Simulation summary

Compound	Space group	Functional	Remark	Cell volume V [Å³]	Number of atoms in the cell
Au4SiGeO6	P1	MACE-MPA-0 (machine-learned potential)	doubtful: it relaxed to a cell whose proportions differ from the given one's by over 8%	188.5	12